1. ScNi6Bi (P4/mmm): DFT-HSE06 (remark: doubtful: it includes the strain energy of another functional's geometry) ΔHf -0.14 eV per atom
2. cubic perovskite BaIrO3: r²SCAN0 ΔHf -1.70 eV per atom
3. TaCoS5 (Cmcm): DFT-r2SCAN (remark: doubtful: it includes the strain energy of another functional's geometry) ΔHf -0.63 eV per atom
4. Zr3GeO7 (P-1): r²SCANh ΔHf -3.27 eV per atom
5. Mg4HgTe5 (R-3m): DFT-r2SCAN ΔHf -0.76 eV per atom
6. Sr3CaY3Se8 (R-3m): r²SCAN+rVV10 ΔHf -2.25 eV per atom
7. C7H7LaN2O8 (P-1): r²SCAN+rVV10 ΔHf -1.02 eV per atom
8. Mg2NiGa (P6_3/mmc): DFT-r2SCAN ΔHf -0.26 eV per atom
9. Nb3InBi (I4/mmm): r²SCAN+rVV10 ΔHf 0.05 eV per atom
10. La2ZnGe6 (Cmce): DFT-r2SCAN ΔHf -0.54 eV per atom
11. KCuCoBr5 (C2/c): r²SCAN+U+rVV10 ΔHf -0.87 eV per atom
12. Pt2InBi (P-6m2): DFT-r2SCAN ΔHf -0.46 eV per atom
13. La6Mg23As (Fm-3m): DFT-r2SCAN ΔHf -0.25 eV per atom
14. SrZnB2O5 (C2): DFT-HSE06 ΔHf -2.51 eV per atom
15. HfZr2Se3Te3 (P31m): vdW-DF3-opt1 ΔHf -1.12 eV per atom
16. Heusler MnFe2Si: MACE-MPA-0 (machine-learned potential) ΔHf -0.34 eV per atom